First-principles data

With GGA-PBEsol, we obtain for GaLa3O [P4/mmm] a unit cell volume (5 atoms) of 115.8 Å³.

With PBE+U, we obtain for VSrSi3O9 [P-6c2] a volume of the unit cell of 367.9 Å³ and a number of atoms in the cell of 28.

Calculations on InCu2F6 [Pnnm] with r2SCAN meta-GGA yield a volume of the unit cell of 246.4 Å³ and a number of formula units Z of 2.

With r2SCAN meta-GGA, we obtain for LuBa2Si2O6F3 [P4/mmm] a unit cell volume (Z = 2) of 491.1 Å³ and a volume per atom of 17.54 Å³.

Calculations on Sb2S3 [Cm] with r²SCAN+rVV10 yield a conventional cell volume (10 atoms) of 282.8 Å³.

With r2SCAN meta-GGA, we obtain for Cs2CaCl2I2 [I4/mmm] a unit-cell volume of 576.4 Å³, a number of formula units Z of 2 and a volume per atom of 41.17 Å³.

With r2SCAN meta-GGA, we obtain for CaPaP2O8 [P-1] a unit cell volume (Z = 2) of 283.7 Å³.

With PET-OMat-S (machine-learned potential), we obtain for Co3Ge [Pm-3m] a cell volume V (Z = 1) of 45.43 Å³.

Calculations on CuNd2O4 [I4/mmm] with GGA-PBEsol yield a unit cell volume of 178.2 Å³ and a number of formula units Z of 2.

With r2SCAN meta-GGA, we obtain for Cu2Cr3HfS8 [Pmna] a volume of the conventional unit cell of 498.7 Å³ and a number of atoms in the cell of 28.

With r2SCAN meta-GGA, we obtain for Al4Au3MgCa2 [P-4m2] a unit cell volume of 205.2 Å³ and a number of atoms in the cell of 10.

With r2SCAN meta-GGA, we obtain for GaCsS2-mC16 a unit cell volume of 503.2 Å³ and a number of formula units Z of 4.

Calculations on Zn12Sr [Ima2] with r2SCAN meta-GGA yield a volume of the conventional unit cell of 867.9 Å³ and a number of formula units Z of 4.

With r²SCAN+rVV10, we obtain for Tl3K2I5 [C2/m] a cell volume (40 atoms) of 1870 Å³.

With r2SCAN meta-GGA, we obtain for GaLaGe [P-3m1] a cell volume of 142.4 Å³, a number of atoms in the cell of 6 and a volume per atom of 23.74 Å³.

With r²SCAN+U, we obtain for IrNi16LiO18 [P-31m] a volume of the conventional unit cell of 333.0 Å³, a number of atoms in the cell of 36 and a volume per atom of 9.250 Å³.

With WC, we obtain for SrLaGaO4 [I4mm] a conventional cell volume of 186.3 Å³ and a number of formula units Z of 2.

Calculations on Ga2Se5 [C2/m] with PET-OMAD-S+D3(BJ) (machine-learned potential) yield a unit-cell volume (Z = 2) of 313.3 Å³.

With optB86b-vdW, we obtain for Ti2Co3NiAl6 [I4mm] a volume of the unit cell (Z = 2) of 312.0 Å³.

With MACE-MPA-0 (machine-learned potential), we obtain for Al4CuIr3 [P4/mmm] a cell volume (Z = 1) of 107.9 Å³.

Calculations on WRu3O8 [C2/m] with PET-OMAD-S (machine-learned potential) yield a unit-cell volume of 253.9 Å³ and a number of atoms in the cell of 24.

Calculations on GeZrO3 [Amm2] with r2SCAN meta-GGA yield a unit cell volume of 141.8 Å³ and a number of atoms in the cell of 10.

Calculations on TiWSiGe3 [C2] with GGA-PBEsol yield a conventional cell volume of 177.5 Å³ and a number of atoms in the cell of 12.

Calculations on Cu2CsAs [I41/amd] with HSE06 hybrid DFT yield a volume of the unit cell (16 atoms) of 487.0 Å³.

Calculations on SrO3 [Aea2] with r2SCAN meta-GGA yield a unit cell volume of 228.0 Å³ and a number of formula units Z of 4.

With GGA-PBEsol, we obtain for cubic GeTe a unit cell volume of 215.2 Å³, a number of atoms in the cell of 8 and a volume per atom of 26.90 Å³.

Calculations on KNaCdSnS4 [C2] with GGA-PBEsol (remark: doubtful: it relaxed to a cell whose proportions differ from the given one's by over 8%) yield a conventional cell volume of 419.7 Å³ and a number of atoms in the cell of 16.

Calculations on Ag2Sc6Cd3Mg [I4mm] with GGA-PBEsol yield a unit cell volume of 497.0 Å³, a number of formula units Z of 2 and a volume per atom of 20.71 Å³.

With r2SCAN meta-GGA, we obtain for B4PN3 [P-43m] a unit cell volume (Z = 1) of 58.71 Å³.

With HISS, we obtain for BiNbO4 [Cmc21] a unit cell volume of 329.5 Å³ and a number of atoms in the cell of 24.

With r2SCAN meta-GGA, we obtain for Pd12Ti [Im-3] a cell volume V (Z = 2) of 400.7 Å³ and a volume per atom of 15.41 Å³.

With r²SCAN+rVV10, we obtain for spinel Sn3N4 a unit cell volume of 733.0 Å³ and a number of atoms in the cell of 56.